Computed values

| crystal | space group | theory | remark | zone-center TO phonon frequency [cm-1] | observed |
|---|---|---|---|---|---|
| TiS$_3$ | #11 | r2SCAN+D3 | the highest polar mode's | 568 | - |
| zinc-blende AlAs | #216 | r2SCAN | - | 358 | zone-centre TO phonon = 361 cm⁻¹ |
| Na$_2$Ti$_3$O$_7$ | #11 | r2SCAN+D3 | the highest polar mode's | 920 | - |